{"formula": "Sc₇In", "sg": "Fm-3m, No. 225", "xc": "rSCAN", "formation energy [eV atom⁻¹]": -0.12}